Calculated properties

a model fitted to full electron-phonon transport (PBEsol, on bands fitted to HSE06's) predicts that rhombohedral K$_{3}$Cu$_{3}$P$_{2}$ (space group R$\bar{3}$m) (carriers: electrons) has a maximum n-type power factor (direction-averaged, from a model fitted to full matrix elements) of 15 μW/(cm K²).

a model fitted to full electron-phonon transport (PBEsol, on bands fitted to HSE06's) predicts that chalcopyrite CuAlS$_{2}$ (space group I$\bar{4}$2d) (carriers: electrons) has a maximum n-type power factor (direction-averaged, from a model fitted to full matrix elements) of 16 μW/(cm K²).

a model fitted to full electron-phonon transport (PBEsol, on bands fitted to HSE06's) predicts that KMgP (space group P4/nmm) (carriers: electrons) has a maximum n-type power factor (direction-averaged, from a model fitted to full matrix elements) of 3.2 μW/(cm K²).